Crystal & Space group & Method & Result \\
\hline
Ta5Si3(101)/Pd(111) stack & - & r2SCAN+rVV10 & work of separation 4.79 J/m²; shortest distance across 2.39 Å; contact potential -1.18 eV \\
BiHgO2Br & P21/m & HSE06 & calculated least direct gap 3.10 eV; calculated band gap with spin-orbit coupling 2.57 eV; calculated least direct gap with spin-orbit coupling 3.04 eV \\